Calculated properties

1. rhombohedral Ru2V2Ge (No. 166): r2SCAN CIELAB lightness 81, a* (CIELAB colour) -1, CIELAB b* -4, C* 4
2. tetragonal Zn4Au3Mn (No. 139): r2SCAN CIELAB lightness 80, a* (CIELAB colour) 1, CIELAB b* -5, C* 5
3. orthorhombic PdNi3Hf4 (No. 25): r2SCAN CIELAB lightness 77, a* (CIELAB colour) 0.00, CIELAB b* 3, C* 3
4. trigonal Y3Te2S (No. 164): r2SCAN+rVV10 CIELAB lightness 63, a* (CIELAB colour) 11, CIELAB b* 22, C* 24
5. tetragonal Mn3WV2 (No. 123): r2SCAN CIELAB lightness 75, a* (CIELAB colour) 1, CIELAB b* 0.00, C* 1
6. tetragonal ZnFe4Zr5 (No. 123): r2SCAN CIELAB lightness 77, a* (CIELAB colour) 1, CIELAB b* 0.00, C* 1
7. monoclinic NbTaTi2C4 (No. 10): r2SCAN CIELAB lightness 64, a* (CIELAB colour) 2, CIELAB b* -9, C* 9
8. monoclinic Sc6C2SeS3 (No. 12): r2SCAN CIELAB lightness 61, a* (CIELAB colour) -7, CIELAB b* 0.00, C* 7